DFT results

According to r²SCAN with HSE06 band edges, N vacancy in 4H-AlN [P63mc] (site 2a at 0 0 0.31, in the growth that favours it most) has a formation energy in the +3 charge state with the Fermi level at the valence band maximum of -2.94 eV, a formation energy in the +2 charge state with the Fermi level at the valence band maximum of -2.17 eV, a formation energy in the +1 charge state with the Fermi level at the valence band maximum of -1.08 eV, a formation energy in the 0 charge state with the Fermi level at the valence band maximum of 3.06 eV, a formation energy in the -1 charge state with the Fermi level at the valence band maximum of 7.87 eV and a formation energy in the -2 charge state with the Fermi level at the valence band maximum of 13.36 eV. At the vdW-DF-cx level, Cd3Se2S [Cc] shows a V/N of 27.2 Å^3/atom. According to r2SCAN, hexagonal dysprosium(III) hydroxide [P63/m] has a Pugh's ductility index (B/G) of 2.38, a longitudinal sound velocity vL of 4.76 km s⁻¹, a shear wave velocity of 2.47 km s⁻¹, an average acoustic velocity of 2.77 km s⁻¹, a Debye temperature θD of 403 K and a minimum lattice thermal conductivity of 1.3 W m-1 K-1. At the r2SCAN level, HfPdAl [P-62m] shows an Al quadrupolar coupling constant CQ (absolute value) of 3.27 MHz and a frequency of the uppermost Al NQR line of 0.934 MHz. According to r²SCAN+rVV10, C19H14F3OP [P-1] has an electron density-of-states effective mass of 6.9 m0, a CB effective density of states at 300 K of 4.5e+20 per cm³, an E_CB2 − E_CB1 of 0.01 eV, a hole effective mass mh* of 10 m0, a hole density-of-states effective mass of 8.1 m0 and an effective density of states in the valence band at 300 K of 5.8e+20 per cm³. At the r2SCAN level, Au6InGa [P4/mmm] shows a 450 nm reflectance of 51 %, a 550 nm reflectance of 69 %, a 633 nm reflectance of 75 % and a 650 nm reflectance of 75 %. At the r2SCAN level, YPdPt4 [F-43m] shows a density of states at the Fermi level with spin-orbit coupling of 0.52 per eV per atom. According to PBEsol+DMFT at 600 K, cubic perovskite SrFeO3 [Pm-3m] has a spectral weight on magnetic ions normalised to the total at the poorer edge of the DMFT energy gap, assigned 0 if there is no gap or a broad band sets it of 0.00 %. At the r²SCAN+U level, Ni2Mo3O8 [P63mc] shows a total-energy difference E(nonpolar reference) − E(polar) of 258 meV/atom. According to r2SCAN, Ba3Sr9Al4O16F4 [P422] has a 11 component of the elastic stiffness tensor in Voigt notation of 164 GPa, a 12 component of the elastic stiffness tensor in Voigt notation of 60.2 GPa, a 13 component of the elastic stiffness tensor in Voigt notation of 62.7 GPa, a 33 component of the elastic stiffness tensor in Voigt notation of 205 GPa, a 44 component of the elastic stiffness tensor in Voigt notation of 68.4 GPa and a 66 component of the elastic stiffness tensor in Voigt notation of 57.2 GPa. According to r²SCAN+U, Sr2MnScO6 [Fm-3m] has a 11 component of the elastic stiffness tensor in Voigt notation of 324 GPa, a 12 component of the elastic stiffness tensor in Voigt notation of 82.0 GPa and a 44 component of the elastic stiffness tensor in Voigt notation of 81.1 GPa. At the r2SCAN level, Nb4Ga2CN [P-3m1] shows a bulk modulus B0 of 198 GPa. According to r²SCAN+rVV10 with HSE06 band edges, a Cu antisite on the Si site in La3CuSiSe7 [P63] (remark: further charges may be stable) has a N_unpaired (q = 0) of 1, a N_unpaired (q = -1) of 2, a N_unpaired (q = -2) of 1 and a N_unpaired (q = -3) of 0.00. According to r2SCAN, amorphous 30.7In2O3-35.3ZnO-34SnO2 (mol%) (remark: a learned potential made the glass) has an εs of 15.960. According to r²SCAN+rVV10, C15H12Ag2N4O6S [P-1] has a convex hull distance ΔE_hull of 445 meV/atom, an E_coh of 4.81 eV/atom and a density of 2.34 g cm⁻³. At the r2SCAN level, Hf5PdSn3 [P63/mcm] shows a DOS at EF of 0.63 per eV per atom. According to WC, Cd5HgO6 [C2/m] (under biaxial strain of +1.6% in the (001) plane) has a density of states within about 0.4 eV of the Fermi energy of 0.307 states/eV per atom. At the HSE06 level, CeTiF6 [Immm] shows a theoretical smallest direct gap of 3.12 eV. According to r²SCAN+rVV10, RaCdOSe [P63mc] has a Cd 4d PDOS per atom integrated over occupied states of 10, a Cd 4d-band center vs. VBM (occupied states) of -7.28 eV, an O 2p PDOS per atom integrated over occupied states of 5.4, an O 2p-band center vs. VBM (occupied states) of -0.95 eV, a Se 4p PDOS per atom integrated over occupied states of 5.2 and a Se 4p-band center vs. VBM (occupied states) of -1.55 eV. According to r2SCAN, Ti5Si3C [P63/mcm] has a plasma frequency ωp of 3.14 eV, an rms electron group velocity at EF of 3.06 ×10⁵ m/s, a ρ0λ product of 15.9 ×10⁻¹⁶ Ω m², a lowest plasma frequency ωp of 2.62 eV, a largest intraband plasma frequency of 3.97 eV and a product of resistivity and electron mean free path along the most favourable axis of 10.7 ×10⁻¹⁶ Ω m². According to r2SCAN, Ni2GeSi [Pmc21] (uniaxial [100] strain of -0.8%) (remark: doubtful: the k-mesh, or the interpolation on it, may be too coarse) has a density of states within about 0.2 eV of the Fermi energy of 0.285 states/eV per atom. According to r2SCAN, a (101) slab of YGe [I41/amd] (terminated by Y over Ge and Y) has a surface relaxation Δz of the outer Y atoms (relative to the slab center, outward positive) of -0.18 Å. At the r²SCAN+rVV10 level, Sr3Ce2ZrAs6 [C2/m] shows an average QTAIM atomic volume of Sr of 19.6 Å³, an average QTAIM atomic volume of Ce of 20.5 Å³, an average QTAIM atomic volume of Zr of 15.2 Å³ and an average QTAIM atomic volume of As of 35.1 Å³. At the r2SCAN level, a (112) slab of DyCu2Ge2 [I4/mmm] shows a surface formation energy of 1.31 J/m2.